## Sc4HfCu5 (P4/mmm, tetragonal)
DFT-r2SCAN results
elastic modulus c11: 147 GPa
elastic modulus c12: 77.7 GPa
elastic modulus c13: 78.9 GPa
elastic modulus c33: 150 GPa
elastic modulus c44: 51.6 GPa
elastic modulus c66: 55.3 GPa